When IrSi2 (Cmce, #64) is calculated with GGA-PBEsol, the unit cell volume is 351.0 Å³ and the number of formula units Z is 8.

When LaNi4Co (Cmmm) is calculated with MACE-MPA-0 (machine-learned potential), the unit cell volume is 173.2 Å³ and the number of formula units Z is 2.

When Dy3NS3 (Pnma, #62) is calculated with r²SCAN, the unit cell volume is 584.9 Å³ and the number of atoms in the cell is 28.

We ran HSE06 on bismuth oxyselenide (Bi2O2Se) (I4/mmm, #139) and found that its unit cell volume (10 atoms) is 184.0 Å³ and its volume per atom is 18.40 Å³.

We ran SevenNet-0+D3(BJ) (machine-learned potential) on zinc-blende beryllium telluride and found that its unit cell volume is 174.5 Å³ and its number of atoms in the cell is 8.

When RuGaAl (P4/nmm) is calculated with r²SCAN, the unit cell volume (Z = 2) is 83.04 Å³ and the volume per atom is 13.84 Å³.

We ran optB86b-vdW on Ga5P2As3 (I-4m2, #119) and found that its unit cell volume is 441.9 Å³ and its number of formula units Z is 2.

When Ca3S2Te (P-3m1, #164) is calculated with r²SCAN, the unit cell volume is 156.5 Å³ and the number of formula units Z is 1.

When BaCsP (F-43m, #216) is calculated with SCAN+rVV10, the unit cell volume (12 atoms) is 493.7 Å³.

When Bi3Rb2 (Immm, #71) is calculated with r2SCAN+rVV10, the unit cell volume (10 atoms) is 410.2 Å³.

We ran r²SCAN on MgZrO3 (R-3) and found that its unit cell volume (hexagonal axes) is 348.2 Å³ and its number of atoms in the cell is 30.

When zirconium titanate (ZrTiO4) (Pmma, #51) is calculated with HSE06, the unit cell volume is 277.7 Å³, the number of atoms in the cell is 24 and the volume per atom is 11.57 Å³.